Computed values

DFT-r2SCAN gives Zr3CoAl3Sn2 (P-62m, hexagonal) a unit cell volume of 170.6 Å³, a number of atoms in the cell of 9 and a volume per atom of 18.95 Å³. vdW-DF3-opt2 predicts that ZrNi2As2 (P-3m1, trigonal) has a unit cell volume (Z = 1) of 80.70 Å³. DFT-r2SCAN gives Na2Au3Ga5 (Cmc21, orthorhombic) a unit cell volume (40 atoms) of 755.6 Å³. r²SCAN-L predicts that B2 RuAl (Pm-3m) has a unit cell volume of 26.79 Å³ and a number of formula units Z of 1. DFT-r2SCAN gives PtAlNbO6 (Pnc2, orthorhombic) a unit cell volume (36 atoms) of 372.2 Å³. r²SCAN+D3(BJ) predicts that CaMn2O8 (P-3m1) has a unit cell volume (Z = 1) of 156.8 Å³ and a volume per atom of 14.25 Å³. DFT-r2SCAN predicts that PdAs2 (Pa-3) has a unit cell volume of 218.9 Å³ and a number of formula units Z of 4. DFT-PBEsol gives Ba2FeTaO6 (P4/mmm) (remark: not the ground state) a unit cell volume (10 atoms) of 131.3 Å³ and a volume per atom of 13.13 Å³. r²SCAN+rVV10 predicts that K2MnTe2 (Ibam, orthorhombic) has a unit cell volume of 709.0 Å³ and a number of formula units Z of 4. DFT-r2SCAN gives CaCo3P2 (C2/m, monoclinic) a unit cell volume (Z = 4) of 326.4 Å³ and a volume per atom of 13.60 Å³. DFT-PBE predicts that CdZnW2O8 (P2, monoclinic) has a unit cell volume of 148.1 Å³ and a number of formula units Z of 1. PET-MAD-S 1.6+D3(BJ) (machine-learned potential) gives CdHgTe2 (R3m) a unit cell volume (hexagonal axes) of 416.0 Å³ and a number of formula units Z of 3. DFT-r2SCAN predicts that Mn5Pd6Au (Immm, orthorhombic) has a unit cell volume (Z = 2) of 360.0 Å³. DFT-HSE06 gives In3Al4P4As3 (R3m, rhombohedral) a unit cell volume (hexagonal axes, 42 atoms) of 995.1 Å³ and a volume per atom of 23.69 Å³. DFT-PBEsol predicts that Cd2SnGeP3As (Pm, monoclinic) has a unit cell volume of 393.8 Å³ and a number of formula units Z of 2. DFT-r2SCAN predicts that SrGa2Si2O8 (P21/c) has a unit cell volume (Z = 4) of 720.2 Å³. DFT-r2SCAN predicts that YInSe3 (R3m, rhombohedral) has a unit cell volume (hexagonal axes) of 442.2 Å³, a number of atoms in the cell of 15 and a volume per atom of 29.48 Å³. DFT-HSE06 gives Mg3Y (Pm-3m, cubic) a unit cell volume of 101.6 Å³, a number of formula units Z of 1 and a volume per atom of 25.39 Å³. r²SCAN+rVV10 gives TlPu3Br8 (R-3m, rhombohedral) a unit cell volume (hexagonal axes) of 1470 Å³ and a number of atoms in the cell of 36. DFT-HSE06 gives SrLaMg2O3F3 (Pmc21, orthorhombic) a unit cell volume of 251.8 Å³ and a number of formula units Z of 2. DFT-r2SCAN gives SiO2 (I-43m) a unit cell volume of 675.4 Å³ and a number of atoms in the cell of 36. HSEsol predicts that GaTaO4 (I41md) has a unit cell volume of 254.9 Å³, a number of atoms in the cell of 24 and a volume per atom of 10.62 Å³. PBE+U predicts that NaCu2NiF7 (C2/c) has a unit cell volume of 543.4 Å³ and a number of formula units Z of 4. DFT-r2SCAN predicts that YNi7Al4 (Pm) has a unit cell volume (Z = 1) of 156.6 Å³. r²SCAN+SOC predicts that Zn3In (I4/mmm, tetragonal) has a unit cell volume of 273.8 Å³ and a number of atoms in the cell of 16. DFT-r2SCAN gives Ca2Ag3 (Cmce, orthorhombic) a unit cell volume of 490.6 Å³, a number of formula units Z of 4 and a volume per atom of 24.53 Å³. DFT-r2SCAN predicts that wurtzite AgBr has a unit cell volume of 121.9 Å³ and a number of atoms in the cell of 4. MACE-MPA-0 (machine-learned potential) gives Ge2COS (Cc, monoclinic) a unit cell volume (20 atoms) of 355.4 Å³ and a volume per atom of 17.77 Å³. r²SCAN-L gives LuPt3Ge (P4mm, tetragonal) a unit cell volume (5 atoms) of 94.88 Å³. DFT-r2SCAN predicts that Zn2GeS4 (I-42m, tetragonal) has a unit cell volume (Z = 2) of 297.4 Å³ and a volume per atom of 21.24 Å³. HSEsol predicts that Ba8Bi8AtCl39 (P1, triclinic) has a unit cell volume of 1872 Å³, a number of formula units Z of 1 and a volume per atom of 33.42 Å³. RPBE gives Bi4GeTe7 (P-3m1, trigonal) (remark: it relaxed far from the starting structure) a unit cell volume (12 atoms) of 510.5 Å³.